{"compound": "Ba2CaPdO6", "space_group": "Fm-3m", "method": "r2SCAN meta-GGA", "fractional change in magnetic moment per fractional change in volume": 0.16}
{"compound": "cubic ScCoPtAl", "space_group": "F-43m", "method": "r2SCAN meta-GGA", "fractional change in magnetic moment per fractional change in volume": 0.96, "incompressibility K [GPa]": 150}
{"compound": "monoclinic Y8Pd2Au", "space_group": "C2/m", "method": "r2SCAN meta-GGA", "fractional change in magnetic moment per fractional change in volume": 0.62, "incompressibility K [GPa]": 56.2}
{"compound": "tetragonal TbCoC", "space_group": "P4_2/mmc", "method": "r2SCAN meta-GGA", "remark": "4f moments left out", "fractional change in magnetic moment per fractional change in volume": 1.27, "incompressibility K [GPa]": 135}
{"compound": "cubic Ni21Ga2B6", "space_group": "Fm-3m", "method": "r2SCAN meta-GGA", "fractional change in magnetic moment per fractional change in volume": 2.96, "incompressibility K [GPa]": 240}
{"compound": "orthorhombic Mn5Ge", "space_group": "Cmmm", "method": "r2SCAN meta-GGA", "fractional change in magnetic moment per fractional change in volume": 0.93, "incompressibility K [GPa]": 71.6}
{"compound": "G-phase Ta6Fe16Si7", "method": "r2SCAN meta-GGA", "fractional change in magnetic moment per fractional change in volume": 1.64, "incompressibility K [GPa]": 191}
{"compound": "cubic NiV2S4", "space_group": "Fd-3m", "method": "r2SCAN meta-GGA", "fractional change in magnetic moment per fractional change in volume": 2.16, "incompressibility K [GPa]": 84.9}
{"compound": "tetragonal Ti2CrPd", "space_group": "P4/mmm", "method": "r2SCAN meta-GGA", "fractional change in magnetic moment per fractional change in volume": 5.95, "incompressibility K [GPa]": 149}
{"compound": "tetragonal YFeCoGe2", "space_group": "I-4m2", "method": "r2SCAN meta-GGA", "fractional change in magnetic moment per fractional change in volume": 0.64, "incompressibility K [GPa]": 118}
{"compound": "orthorhombic MgTi2", "space_group": "Cmcm", "method": "r2SCAN meta-GGA", "fractional change in magnetic moment per fractional change in volume": 2.07, "incompressibility K [GPa]": 76.8}
{"compound": "tetragonal TiCo8", "space_group": "I4/mmm", "method": "r2SCAN meta-GGA", "fractional change in magnetic moment per fractional change in volume": 0.55, "incompressibility K [GPa]": 194}
{"compound": "monoclinic Ti45Se16", "space_group": "C2/m", "method": "r2SCAN meta-GGA", "fractional change in magnetic moment per fractional change in volume": 6.83, "incompressibility K [GPa]": 128}
{"compound": "rhombohedral ScHf2Co9", "space_group": "R-3m", "method": "r2SCAN meta-GGA", "fractional change in magnetic moment per fractional change in volume": 1.19, "incompressibility K [GPa]": 167}
{"compound": "tetragonal Ti2AgSn", "space_group": "P4/mmm", "method": "r2SCAN meta-GGA", "fractional change in magnetic moment per fractional change in volume": 0.73, "incompressibility K [GPa]": 112}
{"compound": "tetragonal PrTiGe", "space_group": "P4/nmm", "method": "r2SCAN meta-GGA", "remark": "4f moments left out", "fractional change in magnetic moment per fractional change in volume": 0.25, "incompressibility K [GPa]": 72.3}
{"compound": "tetragonal Sc9In2Al", "space_group": "P4/mmm", "method": "r2SCAN meta-GGA", "fractional change in magnetic moment per fractional change in volume": 0.28, "incompressibility K [GPa]": 65.7}
{"compound": "Ruddlesden-Popper Sr3Cr2O7", "space_group": "I4/mmm", "method": "r2SCAN+U", "fractional change in magnetic moment per fractional change in volume": 0.61, "incompressibility K [GPa]": 150}
{"compound": "tetragonal MoCrB2", "space_group": "I-4m2", "method": "r2SCAN meta-GGA", "fractional change in magnetic moment per fractional change in volume": 3.99, "incompressibility K [GPa]": 273}
{"compound": "trigonal Ba3YFe2O9", "space_group": "P-3m1", "method": "r2SCAN+U", "fractional change in magnetic moment per fractional change in volume": 0.58, "incompressibility K [GPa]": 129}
{"compound": "monoclinic CaBi2RhO6", "space_group": "P2_1/c", "method": "r2SCAN meta-GGA", "fractional change in magnetic moment per fractional change in volume": 0.01, "incompressibility K [GPa]": 74.6}
{"compound": "rhombohedral MnAlCr2Se6", "space_group": "R3", "method": "r2SCAN meta-GGA", "fractional change in magnetic moment per fractional change in volume": 0.59, "incompressibility K [GPa]": 78.9}
{"compound": "tetragonal iron palladium", "space_group": "P4/nmm", "method": "r2SCAN meta-GGA", "fractional change in magnetic moment per fractional change in volume": 0.36, "incompressibility K [GPa]": 170}
{"compound": "orthorhombic Sc3Zr", "space_group": "Imm2", "method": "r2SCAN meta-GGA", "fractional change in magnetic moment per fractional change in volume": 0.49, "incompressibility K [GPa]": 65.0}